DFT results

MgCdSe2 [P3m1] by r²SCAN+rVV10 => heat capacity at 50 K and constant volume 36.4 J/(mol K), heat capacity at 100 K and constant volume 65.6 J/(mol K), heat capacity at 200 K and constant volume 87.6 J/(mol K), heat capacity at 298 K and constant volume 94.0 J/(mol K), heat capacity at 600 K and constant volume 98.4 J/(mol K), heat capacity at 1000 K and constant volume 99.2 J/(mol K)
Na8HfSb4 [Fd-3m] by r²SCAN+rVV10 => heat capacity at 50 K and constant volume 142 J/(mol K), heat capacity at 100 K and constant volume 248 J/(mol K), heat capacity at 200 K and constant volume 302 J/(mol K), heat capacity at 298 K and constant volume 313 J/(mol K), heat capacity at 600 K and constant volume 321 J/(mol K), heat capacity at 1000 K and constant volume 324 J/(mol K)
Mn2 O5 Sr2 [Pbam] by r²SCAN+U => heat capacity at 50 K and constant volume 26.1 J/(mol K), heat capacity at 100 K and constant volume 81.0 J/(mol K), heat capacity at 200 K and constant volume 150.3 J/(mol K), heat capacity at 298 K and constant volume 181.8 J/(mol K), heat capacity at 600 K and constant volume 211.5 J/(mol K), heat capacity at 1000 K and constant volume 219.6 J/(mol K)
Au2 F8 Ni1 [P2$_1$/c] by r²SCAN+U => heat capacity at 50 K and constant volume 59 J/(mol K), heat capacity at 100 K and constant volume 121 J/(mol K), heat capacity at 200 K and constant volume 192 J/(mol K), heat capacity at 298 K and constant volume 228 J/(mol K), heat capacity at 600 K and constant volume 261 J/(mol K), heat capacity at 1000 K and constant volume 270 J/(mol K)
hexagonal Li$_3$P by r2SCAN => heat capacity at 50 K and constant volume 8.0 J/(mol K), heat capacity at 100 K and constant volume 32.4 J/(mol K), heat capacity at 200 K and constant volume 67.2 J/(mol K), heat capacity at 298 K and constant volume 82.4 J/(mol K), heat capacity at 600 K and constant volume 94.8 J/(mol K), heat capacity at 1000 K and constant volume 98.0 J/(mol K)
Ca1 Mg2 P2 [P-3m1] by r2SCAN => heat capacity at 50 K and constant volume 15.5 J/(mol K), heat capacity at 100 K and constant volume 56.0 J/(mol K), heat capacity at 200 K and constant volume 97.5 J/(mol K), heat capacity at 298 K and constant volume 111.0 J/(mol K), heat capacity at 600 K and constant volume 121.0 J/(mol K), heat capacity at 1000 K and constant volume 123.5 J/(mol K)
Mn3 Pt1 [P-4m2] by r2SCAN => heat capacity at 50 K and constant volume 26.4 J/(mol K), heat capacity at 100 K and constant volume 63.2 J/(mol K), heat capacity at 200 K and constant volume 88.0 J/(mol K), heat capacity at 298 K and constant volume 94.0 J/(mol K), heat capacity at 600 K and constant volume 98.4 J/(mol K), heat capacity at 1000 K and constant volume 99.2 J/(mol K)
ScRu3C [Pm-3m] by r2SCAN => heat capacity at 50 K and constant volume 19.0 J/(mol K), heat capacity at 100 K and constant volume 59.5 J/(mol K), heat capacity at 200 K and constant volume 92.5 J/(mol K), heat capacity at 298 K and constant volume 105.5 J/(mol K), heat capacity at 600 K and constant volume 119.0 J/(mol K), heat capacity at 1000 K and constant volume 122.5 J/(mol K)
Cu2 S1 Te2 Zr1 [C2/m] by r2SCAN => heat capacity at 50 K and constant volume 52.2 J/(mol K), heat capacity at 100 K and constant volume 101.4 J/(mol K), heat capacity at 200 K and constant volume 133.2 J/(mol K), heat capacity at 298 K and constant volume 141.6 J/(mol K), heat capacity at 600 K and constant volume 147.6 J/(mol K), heat capacity at 1000 K and constant volume 148.8 J/(mol K)
ZnGeN2 [P21/c] by r2SCAN => heat capacity at 50 K and constant volume 10.0 J/(mol K), heat capacity at 100 K and constant volume 28.8 J/(mol K), heat capacity at 200 K and constant volume 54.8 J/(mol K), heat capacity at 298 K and constant volume 71.2 J/(mol K), heat capacity at 600 K and constant volume 90.4 J/(mol K), heat capacity at 1000 K and constant volume 96.0 J/(mol K)
Ba1 O6 Pt1 Sb1 [P312] by r2SCAN => heat capacity at 50 K and constant volume 38.7 J/(mol K), heat capacity at 100 K and constant volume 80.1 J/(mol K), heat capacity at 200 K and constant volume 138.6 J/(mol K), heat capacity at 298 K and constant volume 172.8 J/(mol K), heat capacity at 600 K and constant volume 208.8 J/(mol K), heat capacity at 1000 K and constant volume 218.7 J/(mol K)
Cl2 Cu1 H4 O4 Pb2 [P4mm] by r²SCAN+rVV10 => heat capacity at 50 K and constant volume 69 J/(mol K), heat capacity at 100 K and constant volume 126 J/(mol K), heat capacity at 200 K and constant volume 190 J/(mol K), heat capacity at 298 K and constant volume 226 J/(mol K), heat capacity at 600 K and constant volume 269 J/(mol K), heat capacity at 1000 K and constant volume 287 J/(mol K)
C1 F1 Mg1 O3 Rb1 [P-62m] by r2SCAN => heat capacity at 50 K and constant volume 35.0 J/(mol K), heat capacity at 100 K and constant volume 68.6 J/(mol K), heat capacity at 200 K and constant volume 104.3 J/(mol K), heat capacity at 298 K and constant volume 123.2 J/(mol K), heat capacity at 600 K and constant volume 151.2 J/(mol K), heat capacity at 1000 K and constant volume 164.5 J/(mol K)
Ca2 Ga1 Mn1 O5 [Pnma] by r²SCAN+U => heat capacity at 50 K and constant volume 22.5 J/(mol K), heat capacity at 100 K and constant volume 73.8 J/(mol K), heat capacity at 200 K and constant volume 145.8 J/(mol K), heat capacity at 298 K and constant volume 179.1 J/(mol K), heat capacity at 600 K and constant volume 210.6 J/(mol K), heat capacity at 1000 K and constant volume 219.6 J/(mol K)
Al1 P1 Te4 [P-42c] by r²SCAN+rVV10 => heat capacity at 50 K and constant volume 69.0 J/(mol K), heat capacity at 100 K and constant volume 100.2 J/(mol K), heat capacity at 200 K and constant volume 129.6 J/(mol K), heat capacity at 298 K and constant volume 139.2 J/(mol K), heat capacity at 600 K and constant volume 147.0 J/(mol K), heat capacity at 1000 K and constant volume 148.8 J/(mol K)
K2 O4 Sr1 Zn2 [C2/m] by r2SCAN => heat capacity at 50 K and constant volume 49.5 J/(mol K), heat capacity at 100 K and constant volume 111.6 J/(mol K), heat capacity at 200 K and constant volume 171.9 J/(mol K), heat capacity at 298 K and constant volume 195.3 J/(mol K), heat capacity at 600 K and constant volume 216.0 J/(mol K), heat capacity at 1000 K and constant volume 221.4 J/(mol K)
Ti5CN4 [R-3m] by r2SCAN => heat capacity at 50 K and constant volume 9 J/(mol K), heat capacity at 100 K and constant volume 52 J/(mol K), heat capacity at 200 K and constant volume 133 J/(mol K), heat capacity at 298 K and constant volume 181 J/(mol K), heat capacity at 600 K and constant volume 228 J/(mol K), heat capacity at 1000 K and constant volume 241 J/(mol K)
Al1 Au1 Ti1 [P6$_3$/mmc] by r2SCAN => heat capacity at 50 K and constant volume 22.2 J/(mol K), heat capacity at 100 K and constant volume 44.4 J/(mol K), heat capacity at 200 K and constant volume 63.3 J/(mol K), heat capacity at 298 K and constant volume 69.0 J/(mol K), heat capacity at 600 K and constant volume 73.2 J/(mol K), heat capacity at 1000 K and constant volume 74.4 J/(mol K)
C$_8$H$_{10}$MnN$_{12}$ [P-1] by r²SCAN+rVV10 => heat capacity at 50 K and constant volume 74 J/(mol K), heat capacity at 100 K and constant volume 155 J/(mol K), heat capacity at 200 K and constant volume 251 J/(mol K), heat capacity at 298 K and constant volume 332 J/(mol K), heat capacity at 600 K and constant volume 508 J/(mol K), heat capacity at 1000 K and constant volume 620 J/(mol K)
D022 NbPd3 [I4/mmm] by r2SCAN => heat capacity at 50 K and constant volume 29.2 J/(mol K), heat capacity at 100 K and constant volume 68.4 J/(mol K), heat capacity at 200 K and constant volume 90.4 J/(mol K), heat capacity at 298 K and constant volume 95.2 J/(mol K), heat capacity at 600 K and constant volume 98.8 J/(mol K), heat capacity at 1000 K and constant volume 99.2 J/(mol K)
N4 Sr1 W1 Zn2 [I-42m] by r2SCAN => heat capacity at 50 K and constant volume 33.6 J/(mol K), heat capacity at 100 K and constant volume 79.2 J/(mol K), heat capacity at 200 K and constant volume 129.6 J/(mol K), heat capacity at 298 K and constant volume 156.0 J/(mol K), heat capacity at 600 K and constant volume 184.8 J/(mol K), heat capacity at 1000 K and constant volume 193.6 J/(mol K)
Cd1 Cu2 Ge1 Se1 Te3 [Cm] by r²SCAN+rVV10 => heat capacity at 50 K and constant volume 85.6 J/(mol K), heat capacity at 100 K and constant volume 148.0 J/(mol K), heat capacity at 200 K and constant volume 183.2 J/(mol K), heat capacity at 298 K and constant volume 192.0 J/(mol K), heat capacity at 600 K and constant volume 197.6 J/(mol K), heat capacity at 1000 K and constant volume 199.2 J/(mol K)
La1 Ni4 Si1 [Cmmm] by r2SCAN => heat capacity at 50 K and constant volume 36.0 J/(mol K), heat capacity at 100 K and constant volume 88.2 J/(mol K), heat capacity at 200 K and constant volume 127.8 J/(mol K), heat capacity at 298 K and constant volume 139.2 J/(mol K), heat capacity at 600 K and constant volume 147.0 J/(mol K), heat capacity at 1000 K and constant volume 148.8 J/(mol K)
S4 Sc2 Sr1 [Pnma] by r2SCAN => heat capacity at 50 K and constant volume 31.5 J/(mol K), heat capacity at 100 K and constant volume 89.6 J/(mol K), heat capacity at 200 K and constant volume 142.8 J/(mol K), heat capacity at 298 K and constant volume 158.9 J/(mol K), heat capacity at 600 K and constant volume 170.8 J/(mol K), heat capacity at 1000 K and constant volume 172.9 J/(mol K)
Cs2 F6 Th1 [Immm] by r2SCAN => heat capacity at 50 K and constant volume 74.7 J/(mol K), heat capacity at 100 K and constant volume 133.2 J/(mol K), heat capacity at 200 K and constant volume 187.2 J/(mol K), heat capacity at 298 K and constant volume 205.2 J/(mol K), heat capacity at 600 K and constant volume 219.6 J/(mol K), heat capacity at 1000 K and constant volume 222.3 J/(mol K)
Cl1 O8 Se2 Y3 [Pnma] by r2SCAN => heat capacity at 50 K and constant volume 52 J/(mol K), heat capacity at 100 K and constant volume 133 J/(mol K), heat capacity at 200 K and constant volume 227 J/(mol K), heat capacity at 298 K and constant volume 274 J/(mol K), heat capacity at 600 K and constant volume 325 J/(mol K), heat capacity at 1000 K and constant volume 340 J/(mol K)
hexagonal TlNiF3 [P63/mmc] by r²SCAN+U => heat capacity at 50 K and constant volume 35.0 J/(mol K), heat capacity at 100 K and constant volume 68.0 J/(mol K), heat capacity at 200 K and constant volume 100.5 J/(mol K), heat capacity at 298 K and constant volume 112.0 J/(mol K), heat capacity at 600 K and constant volume 121.5 J/(mol K), heat capacity at 1000 K and constant volume 123.5 J/(mol K)
As1 P4 Y1 [P2$_1$/m] by r2SCAN => heat capacity at 50 K and constant volume 27.0 J/(mol K), heat capacity at 100 K and constant volume 67.2 J/(mol K), heat capacity at 200 K and constant volume 111.6 J/(mol K), heat capacity at 298 K and constant volume 129.0 J/(mol K), heat capacity at 600 K and constant volume 144.0 J/(mol K), heat capacity at 1000 K and constant volume 147.6 J/(mol K)
Bi1 O7 Y3 [P-1] by r2SCAN => heat capacity at 50 K and constant volume 34 J/(mol K), heat capacity at 100 K and constant volume 95 J/(mol K), heat capacity at 200 K and constant volume 179 J/(mol K), heat capacity at 298 K and constant volume 220 J/(mol K), heat capacity at 600 K and constant volume 258 J/(mol K), heat capacity at 1000 K and constant volume 268 J/(mol K)
Ca1 O7 Ti2 Zn2 [Imm2] by r2SCAN => heat capacity at 50 K and constant volume 34 J/(mol K), heat capacity at 100 K and constant volume 95 J/(mol K), heat capacity at 200 K and constant volume 184 J/(mol K), heat capacity at 298 K and constant volume 230 J/(mol K), heat capacity at 600 K and constant volume 277 J/(mol K), heat capacity at 1000 K and constant volume 292 J/(mol K)
B1 Mg8 Pt4 [Fd-3m] by r2SCAN => heat capacity at 50 K and constant volume 87 J/(mol K), heat capacity at 100 K and constant volume 181 J/(mol K), heat capacity at 200 K and constant volume 265 J/(mol K), heat capacity at 298 K and constant volume 294 J/(mol K), heat capacity at 600 K and constant volume 316 J/(mol K), heat capacity at 1000 K and constant volume 321 J/(mol K)
Au1 Ga1 [Pnma] by r2SCAN => heat capacity at 50 K and constant volume 25.2 J/(mol K), heat capacity at 100 K and constant volume 39.8 J/(mol K), heat capacity at 200 K and constant volume 46.8 J/(mol K), heat capacity at 298 K and constant volume 48.4 J/(mol K), heat capacity at 600 K and constant volume 49.6 J/(mol K), heat capacity at 1000 K and constant volume 49.8 J/(mol K)